Simulation summary

Li on Cd's site in CdSnAsP [I212121] was studied in HSE, where its acceptor ionization energy (0/1-) equals 0.03 eV and its (0/1-) acceptor level below the conduction band equals 0.72 eV.
Within GGA-PBEsol, RbY3Zr2O9 [P21/m] is found to have a theoretical band gap Eg of 3.3 eV.
Zr5Sb3O [P63/mcm] was studied in r²SCAN, where its αV/3 at room temperature (r2SCAN, full QHA) equals 12.4 ×10⁻⁶ K⁻¹ and its fraction of the positive contribution to thermal expansion canceled by modes with negative Grüneisen parameters at room temperature (r2SCAN) equals 0.00 %.
Within r²SCAN, Cu5Ge4 [C2] is found to have a 3d orbital population per Cu atom (occupied states) of 9.7, an occupied Cu 3d band center relative to the Fermi level of -3.77 eV, a 4s orbital population per Ge atom (occupied states) of 1.7, an occupied Ge 4s band center relative to the Fermi level of -8.52 eV, a 4p orbital population per Ge atom (occupied states) of 3.0 and an occupied Ge 4p band center relative to the Fermi level of -3.73 eV.
Rb2Li2CeTe4 [C2/m] was studied in r2SCAN+rVV10, where its formation energy from the elements equals -1.3 eV atom⁻¹.
Within r²SCAN, Ta5W4Al [P4/mmm] is found to have a density of electronic states g(E) within roughly 0.2 eV on either side of the Fermi level of 0.487 states/eV per atom, a G_Hill of 82.90 GPa, a Young's modulus (Voigt–Reuss–Hill average) of 222.4 GPa, a C11 of 348.6 GPa, a C12 of 188.9 GPa and a C13 of 163.8 GPa.
Substitutional manganese on the silver site in BaAgSb [P63/mmc] (defect formation energy minimized over growth conditions) was studied in r2SCAN+rVV10 with HSE06 band edges, where its energy of formation for net charge -1 with the electron chemical potential at the VBM equals 1.23 eV and its energy of formation for net charge -2 with the electron chemical potential at the VBM equals 2.10 eV.
Within r²SCAN, ZnGeN2 [P21/c] is found to have a bulk elastic modulus of 169 GPa.
K2SiS4 [C2/m] was studied in r2SCAN+rVV10, where its conduction-band density-of-states effective mass equals 1.4 m_0, its conduction-band effective DOS at room temperature equals 4.3e+19 cm^-3, its energy separation to the next conduction band equals 0.47 eV, its hole effective mass equals 1.4 m_0, its density of states effective mass of holes equals 4.3 m_0 and its valence-band effective DOS at room temperature equals 2.2e+20 cm^-3.
Within r²SCAN, IrIn8Bi2 [P-1] is found to have an average Bader charge of Ir of -1.27 e, an average Bader charge of In of 0.23 e and an average Bader charge of Bi of -0.28 e.
C14H18Ag2I4N2 [P-1] was studied in r2SCAN+rVV10, where its E_above_hull equals 146 meV atom⁻¹, its crystal binding energy relative to isolated atoms equals 4.40 eV atom⁻¹, its ρ equals 2.97 g/cm3 and its formation energy E_f calculated with spin–orbit coupling (SOC) equals -0.109 eV atom⁻¹.
Y4Zn2GaAl [R-3m] was studied in r²SCAN, where its modulus of elasticity in shear equals 43.8 GPa, its Young's modulus (Y) equals 108 GPa, its Poisson's ratio (μ) equals 0.24, its ρ equals 5.29 g/cm3, its hydrostatic bulk modulus equals 68.1 GPa and its A^U equals 0.81.
Within HSE06 with spin-orbit coupling where it matters, at 300 K, LuScN2 [R-3m] is found to have a conduction-band DOS effective mass from HSE06 of 0.65 m_0.
Within r2SCAN+rVV10 shifted to the HSE06 gap, YbBrCl2 [C2/m] is found to have an optical absorption edge at 1 μm⁻¹ (direct transitions only) of 2.97 eV, a theoretical excess of the optical onset over the energy gap of 0.03 eV, an optical absorption edge at 10 μm⁻¹ (direct transitions only) of 3.01 eV, a coefficient of direct absorption for 589 nm light of 0.00 per μm and a limiting efficiency of a 0.5-micrometre-thick solar cell based on the direct absorption spectrum of 4.9 %.
Within r²SCAN, IrGa2 [Cmcm] is found to have an unscreened plasma frequency of 4.50 eV, a Fermi-surface rms average of vF of 8.61 ×10⁵ m/s, a λ × ρ0 of 21.5 ×10⁻¹⁶ Ω m², an ωp,min of 2.56 eV, a maximum plasma frequency of 6.83 eV and a ρ × λ (best axis) of 9.51 ×10⁻¹⁶ Ω m².
Ca2Ni3GaSi4 [P-4m2] was studied in r²SCAN, where its 3d orbital population per Ni atom (occupied states) equals 8.9, its occupied Ni 3d band center relative to the Fermi level equals -2.25 eV, its 4s orbital population per Ga atom (occupied states) equals 1.0, its occupied Ga 4s band center relative to the Fermi level equals -7.89 eV, its 4p orbital population per Ga atom (occupied states) equals 2.5 and its occupied Ga 4p band center relative to the Fermi level equals -4.50 eV.
Hole transport in CdSbS2Br [C2/m] was studied in HSE06+SOC, where its Seebeck coefficient α for a doping density of 1e+18/cm³ at room temperature equals 616 μV K⁻¹, its Seebeck coefficient α for a doping density of 1e+19/cm³ at room temperature equals 419 μV K⁻¹, its Seebeck coefficient α for a doping density of 1e+20/cm³ at room temperature equals 231 μV K⁻¹ and its Seebeck coefficient α for a doping density of 1e+21/cm³ at room temperature equals 72 μV K⁻¹.
HgS [P63/m] was studied in HSE06+SOC, where its conductivity-to-relaxation-time ratio (undoped, a direction, 600 K) equals 0.0028 ×10¹⁸ per Ω m s, its conductivity-to-relaxation-time ratio (undoped, a direction, 900 K) equals 0.045 ×10¹⁸ per Ω m s, its conductivity-to-relaxation-time ratio (undoped, c direction, 600 K) equals 0.0087 ×10¹⁸ per Ω m s and its conductivity-to-relaxation-time ratio (undoped, c direction, 900 K) equals 0.13 ×10¹⁸ per Ω m s.
Within HISS, Zn substituting for Rh in TiRh3 [Pm-3m] (1 in 24) is found to have a density of electronic states g(E) within roughly 0.4 eV on either side of the Fermi level of 0.492 states/eV per atom.
HgIn4As4Se [R3m] (for T = 300 K) was studied in r2SCAN+rVV10, where its 50% thermal conductivity accumulation frequency equals 51 cm^-1 and its 90% thermal conductivity accumulation frequency equals 99 cm^-1.
Within r²SCAN, a (010)-oriented surface of OsZnSi [Fdd2] is found to have a work function φ of 4.7 eV.
Cs2TlMoF6 [Fm-3m] was studied in r2SCAN+U, where its minimum molybdenum–fluorine bond distance d_min equals 2.07 Å, its minimum thallium–fluorine bond distance d_min equals 2.65 Å and its minimum cesium–fluorine bond distance d_min equals 3.34 Å.
CdIn5 [P4/mmm] was studied in vdW-DF3-opt2, where its V/N equals 26 Å3/atom.
Within SevenNet-0 (machine-learned potential), Sr3CaGa2 [P4/mmm] (remark: without LO-TO splitting) is found to have a highest Γ-point phonon frequency of 110 cm^-1.